When C12H17NO4 in P-1 is calculated with r2SCAN+rVV10, the energy above the hull (EAH) is 175 meV atom⁻¹, the atomisation energy per atom is 4.67 eV per atom and the mass density is 1.38 g cm⁻³.
When Nd3Cu2GeTaTe4S3O28 in P1 is calculated with r2SCAN+U, the volume per atom is 13.7 Å^3/atom.
When the (001) surface of Y2NiAlO6 in P21/c (ending in half a plane of O over NiAl, from the bulk band edges) is calculated with r2SCAN+U, the surface EA is 5.26 eV.
We ran r2SCAN + SOC on mobile electrons in Ag<sub>2</sub>HgSnS<sub>4</sub> in I-42m (remark: The undoped crystal's own electrons and holes change the coefficient by 10 μV/K or more up to 10¹⁸ per cm³ at 600 K and up to 10¹⁹ at 900 K, and the second set's often at heavier doping and lower temperature too. Those values hang on the gap, and on giving electrons and holes the same relaxation time. r2SCAN usually makes a gap too narrow. HSE06 gives these bands a gap of 0.96 eV) and found that its highest power factor normalised by the relaxation time at 300 K is 1.0 ×10¹⁰ W/(m K² s), its highest power factor normalised by the relaxation time at 600 K is 3.0 ×10¹⁰ W/(m K² s) and its highest power factor normalised by the relaxation time at 900 K is 5.8 ×10¹⁰ W/(m K² s).
When LiGdRhSb in F-43m is calculated with DFT-r2SCAN, the average volume of lithium atoms by Bader partitioning is 3.5 Å^3, the average volume of gadolinium atoms by Bader partitioning is 17.8 Å^3, the average volume of rhodium atoms by Bader partitioning is 23.1 Å^3 and the average volume of antimony atoms by Bader partitioning is 29.3 Å^3.
When Sc<sub>5</sub>S<sub>2</sub> in C2/c is calculated with DFT-r2SCAN, the shear modulus is 28.2 GPa, the elastic modulus (E) is 75.3 GPa, the ν is 0.34, the mass density is 3.38 g cm⁻³, the bulk modulus is 75.2 GPa and the elastic anisotropy (universal index) is 6.3.
We ran DFT-r2SCAN on Ba3AgTl2 in Cmmm and found that its Bader partial charge averaged over Ba sites is 1.12 e, its Bader partial charge averaged over Ag sites is -1.17 e and its Bader partial charge averaged over Tl sites is -1.10 e.
We ran DFT-r2SCAN on the ZnO (10-10)/TiCo<sub>2</sub> interface and found that its interfacial energy γ is -0.44 J/m2.
We ran RPBE on the (1 0 0) surface plane of La<sub>4</sub>GaTe<sub>3</sub> in Pm-3m and found that its N adsorption energy (RPBE) is -0.72 eV.
When a bilayer with PbI<sub>2</sub> on top of SiH is calculated with r2SCAN+rVV10 with HSE06 band edges (remark: this method failed a lab check: barrier for holes), the VBM of SiH relative to PbI<sub>2</sub> is 1.227 eV.
When the chalcopyrite CaGeN<sub>2</sub> (001)/cubic AlP (100) heterointerface is calculated with r2SCAN+rVV10 with HSE06 band edges, the VBM of CaGeN<sub>2</sub> relative to AlP is -0.74 eV and the CBM of CaGeN<sub>2</sub> relative to AlP is 1.00 eV.
We ran DFT-r2SCAN on La2O2(SO4) in C2/c and found that its rms displacement of La along the a axis at 298 K is 0.082 Å, its rms displacement of La along the b axis at 298 K is 0.075 Å, its rms vibrational amplitude of lanthanum in the c direction at 298 K is 0.073 Å, its rms displacement of S along the a axis at 298 K is 0.080 Å, its rms displacement of S along the b axis at 298 K is 0.079 Å and its rms vibrational amplitude of sulfur in the c direction at 298 K is 0.080 Å.
When CsTeSe<sub>3</sub> in P2<sub>1</sub>/c is calculated with r2SCAN+rVV10, the magnetic moment per atom is 0.00 μB/atom.
We ran DFT-PBEsol on BaSnN<sub>2</sub> in I-42d and found that its formation energy per atom is -0.39 eV per atom.
When the (3 2 1) surface plane of W<sub>3</sub>Mo in Pm-3n is calculated with DFT-r2SCAN, the electron work function is 4.31 eV.
When CaPd<sub>8</sub> in I4/mmm is calculated with DFT-r2SCAN, the hyperbolic spectral bandwidth Δ(ħω) is 0.00 eV and the average interband ε₂ between 800 and 2500 nm is 41.
We ran DFT-PBEsol on Cr3Si-type Mo<sub>3</sub>Sn (-3% biaxial (001) strain at constant perpendicular cell length) and found that its DOS within ~0.2 eV of E<sub>F</sub> is 0.564 states/eV per atom, its E(ε) − E(0) is 56.89 meV atom⁻¹ and its average in-plane stress (σ<sub>xx</sub> + σ<sub>yy</sub>)/2 (tensile > 0) is -20.28 GPa.
When SrIr<sub>2</sub>P<sub>2</sub> in P3<sub>2</sub>21 is calculated with DFT-r2SCAN, the formation energy per atom is -1.04 eV per atom.
We ran r2SCAN+rVV10 on BaCaAg2Bi2 in P-3m1 and found that its reflectivity for light of wavelength 450 nm is 49 %, its reflectivity for light of wavelength 550 nm is 52 %, its reflectivity for light of wavelength 633 nm is 49 % and its reflectivity for light of wavelength 650 nm is 48 %.
We ran r2SCAN+rVV10 on C<sub>12</sub>H<sub>11</sub>BrN<sub>2</sub>O<sub>2</sub>S in P-1 and found that its energy above the hull (EAH) is 182 meV atom⁻¹, its atomisation energy per atom is 4.98 eV per atom and its mass density is 1.78 g cm⁻³.
We ran DFT-HSE06 on LaIn in Cmcm and found that its volume per atom is 33.3 Å^3/atom.
We ran DFT-r2SCAN on Ta7Fe6 in R-3m and found that its Ta 5d contribution to N(E<sub>F</sub>) in states per eV per Ta atom is 0.67 and its Fe 3d contribution to N(E<sub>F</sub>) in states per eV per Fe atom is 0.57.
We ran r2SCAN+rVV10 on AgZnGaTe3 in Cm and found that its bulk modulus B is 50 GPa.
We ran DFT-r2SCAN on Zr<sub>2</sub>RuIn in P2/m and found that its CIE L* is 79, its redness (a*) is 1, its CIELAB b* is 3 and its C*<sub>ab</sub> is 4.